revTPSS gives α-MgH2 in P42/mnm a unit cell volume (Z = 2) of 59.58 Å³ and a volume per atom of 9.930 Å³.
DFT (PBEsol) predicts that monoclinic Sc3Te2Se2 in C2/m, #12 has a unit cell volume (Z = 2) of 338.4 Å³.
DFT (PBEsol) predicts that LuLaTa2O8 in P2 has a unit cell volume (Z = 1) of 151.2 Å³.
MACE-MPA-0 (machine-learned potential) predicts that 2H-gold has a unit cell volume of 36.18 Å³ and a number of atoms in the cell of 2.
r²SCAN+U gives triclinic Zn15CoV16O48 in P1, #1 a unit cell volume (80 atoms) of 849.6 Å³.
PET-OMat-S+D3(BJ) (machine-learned potential) gives trigonal RbAu3Se2 in P-3m1, #164 (remark: doubtful: it relaxed to a cell whose proportions differ from the given one's by over 8%) a unit cell volume of 165.6 Å³ and a number of atoms in the cell of 6.
DFT (PBEsol) predicts that trigonal HfZrC in P3m1, #156 has a unit cell volume (Z = 1) of 49.43 Å³.
MS2 gives ScMgAl in Imma a unit cell volume of 243.4 Å³ and a number of formula units Z of 4.